At the Boltzmann equation in the hybrid HSE06 level, monoclinic In2Te2S [Cc, No. 9] (temperature: 300) shows a HSE06 lattice thermal conductivity κ_lat at 300 K, averaged over x, y and z of 2.39 W/mK, a smallest eigenvalue of κ_lat (HSE06, phonon BTE, T = 300 K) of 1.99 W/mK, a ratio of κL along the most conductive direction to that along the least conductive at 300 K (Boltzmann transport, HSE06) of 1.60, a mode-averaged relative phonon linewidth ⟨Γ/ω⟩ (HSE06 + BTE, 300 K) of 1.98 % and a coherence (tunnelling) conductivity normalised to total κL at 300 K (HSE06 + BTE) of 2.36 %.